Computed values

AgGaSe2 (P-4m2) was studied in PBEsol, where its heat of formation equals -0.38 eV per atom. Measurements on AgGaSe2 (I-42d) find a formation enthalpy of -0.6203 eV/atom (298 K, EMF).
Within SevenNet-l3i5+D3(BJ) (machine-learned potential), As2 Ca1 S4 (No. 166) is found to have a bulk modulus K of 50 GPa.
Within HSE06, Cl6 Mn1 Na2 (No. 148) is found to have a calculated band gap of 1.96 eV.
Cr1 Cu6 O8 (No. 225) was studied in r²SCAN+U, where its average volume of copper atoms by Bader partitioning equals 13.7 Å³, its average volume of chromium atoms by Bader partitioning equals 7.6 Å³ and its average volume of oxygen atoms by Bader partitioning equals 11.3 Å³.
Ca1 Pt4 Sn2 (No. 136) was studied in r2SCAN, where its calculated E_g (with SOC) equals 0.00 eV.
Hf1 In1 O6 Ru1 (No. 102) was studied in r2SCAN, where its volume per atom equals 12.1 Å³ per atom.
Bi1 Ga1 Sn1 (No. 107) was studied in r²SCAN+rVV10, where its total DOS at the Fermi energy calculated with SOC equals 0.47 per eV per atom.
Ca8Bi4H2O (I4/mmm) was studied in r²SCAN+rVV10, where its heat of formation equals -1.33 eV per atom.
Within r2SCAN, BaPt2Al9 (I41/amd) is found to have an imaginary part of the dielectric constant due to interband transitions at 3 eV of 18 and an imaginary part of the dielectric constant due to interband transitions at 5 eV of 5.9.
Within r²SCAN+U+rVV10, Cr1 O5 P1 (No. 85) is found to have an electron effective mass m* of 3.40 mₑ.
Au1 H2 Li1 (No. 166) (-3% [0001] uniaxial strain) was studied in HSE06, where its calculated band gap equals 0.96 eV.
Cd3 Ti4 (No. 139) was studied in PBEsol, where its shear modulus G equals 46 GPa and its Young modulus equals 120 GPa.